Calculated properties

optB88-vdW gives aluminum nitride (P6$_3$/mmc, #194) a unit cell volume of 60.97 Å³ and a number of atoms in the cell of 4. DFT-PBEsol predicts that Hg2Zn2Se3Te (Pm) (remark: doubtful: two programs disagree under PBEsol) has a unit cell volume of 214.7 Å³, a number of formula units Z of 1 and a volume per atom of 26.84 Å³. PET-OMat-S (machine-learned potential) gives SnGeN$_2$ (P6$_3$/mmc, #194) a unit cell volume of 112.9 Å³ and a number of formula units Z of 2. DFT-r2SCAN gives AlVO4 (F-43m) a unit cell volume of 502.3 Å³ and a number of formula units Z of 4. r2SCAN+U gives NiMgO$_2$ (P4/mmm, #123) a unit cell volume (4 atoms) of 36.72 Å³. DFT-HSE06 predicts that orthorhombic MgCu2SiTe4 (Pmn21, no. 31) has a unit cell volume (Z = 2) of 448.0 Å³ and a volume per atom of 28.00 Å³. MACE-MPA-0 (machine-learned potential) gives W$_7$Ge (Pm$\bar{3}$, #200) a unit cell volume of 126.2 Å³ and a number of formula units Z of 1. DFT-r2SCAN predicts that Ba$_3$B$_4$H$_{12}$O$_3$ (Cmc2$_1$, #36) has a unit cell volume (88 atoms) of 1156 Å³. rVV10 predicts that Zr2PSe2 (C2/m) has a unit cell volume of 228.6 Å³ and a number of atoms in the cell of 10. bond-order (force field) gives Cd$_5$Se$_4$Te (I$\bar{4}$m2, #119) a unit cell volume of 575.0 Å³ and a number of formula units Z of 2. DFT-r2SCAN gives BeK$_2$Se$_2$ (Ibam, #72) a unit cell volume of 534.4 Å³, a number of formula units Z of 4 and a volume per atom of 26.72 Å³. DFT-PBEsol predicts that Ir$_2$VTa$_3$ (Fmm2, #42) has a unit cell volume (Z = 4) of 395.3 Å³ and a volume per atom of 16.47 Å³. MACE-MPA-0 (machine-learned potential) predicts that ordered Zn$_{0.25}$Cd$_{0.25}$Hg$_{0.5}$Te (P$\bar{4}$2m, #111) has a unit cell volume of 280.5 Å³ and a number of atoms in the cell of 8. DFT-r2SCAN predicts that SrBrCl (F-43m) has a unit cell volume of 374.8 Å³ and a number of atoms in the cell of 12. DFT-PBEsol predicts that PdTe$_5$ (P$\bar{1}$, #2) has a unit cell volume (6 atoms) of 166.8 Å³. r2SCAN+rVV10 gives PdH$_2$S$_4$O$_{14}$ (P2$_1$/c, #14) a unit cell volume (42 atoms) of 504.8 Å³. DFT-PBEsol predicts that CrZr$_7$P$_{16}$O$_{56}$ (P$\bar{1}$, #2) has a unit cell volume (80 atoms) of 1161 Å³. rev-vdW-DF2 predicts that Ge$_2$Y$_2$Te$_5$ (P$\bar{3}$m1, #164) has a unit cell volume of 278.2 Å³ and a number of formula units Z of 1. DFT-PBE gives CaCu2Si2 (I4/mmm) a unit cell volume of 165.3 Å³ and a number of atoms in the cell of 10. HSE03+SOC predicts that In$_2$Cu$_2$Zn$_2$TiZr (P$\bar{4}$m2, #115) has a unit cell volume of 133.3 Å³ and a number of formula units Z of 1. DFT-PBEsol gives NiAs-type titanium monosulfide a unit cell volume (Z = 2) of 57.03 Å³. DFT-r2SCAN gives MgHg2O2 (R-3m) a unit cell volume (hexagonal axes, Z = 3) of 236.7 Å³. MACE-MPA-0 (machine-learned potential) gives InNi$_2$LiF$_8$ (I422, #97) a unit cell volume (Z = 2) of 272.9 Å³. MACE-MPA-0 (machine-learned potential) predicts that AgBa$_2$B$_2$O$_6$ (C2/m, #12) has a unit cell volume of 331.0 Å³ and a number of atoms in the cell of 22. DFT-PBE gives wurtzite GaAs (P63mc) a unit cell volume (Z = 2) of 94.91 Å³. DFT-r2SCAN predicts that Pd$_2$YLa$_2$ (P4/mbm, #127) has a unit cell volume of 264.7 Å³ and a number of atoms in the cell of 10. PET-OMAD-S (machine-learned potential) predicts that ordered Hg$_{0.8}$Zn$_{0.2}$Se$_{0.2}$Te$_{0.8}$ (I$\bar{4}$m2, #119) has a unit cell volume of 641.2 Å³ and a number of atoms in the cell of 20. DFT-r2SCAN gives GaCd$_2$AgS$_4$ (I$\bar{4}$2m, #121) a unit cell volume (Z = 2) of 374.6 Å³. DFT-r2SCAN gives AlAuPd$_2$ (P4/mbm, #127) a unit cell volume (8 atoms) of 121.5 Å³. BEEF-vdW gives Zn$_3$AuRh$_2$ (Cmmm, #65) a unit cell volume of 177.2 Å³, a number of atoms in the cell of 12 and a volume per atom of 14.76 Å³. DFT-r2SCAN predicts that Ga$_3$InSe$_6$ (P1, #1) has a unit cell volume of 263.9 Å³ and a number of formula units Z of 1. DFT-PBEsol gives HgO (R3m) a unit cell volume (hexagonal axes, Z = 9) of 311.3 Å³.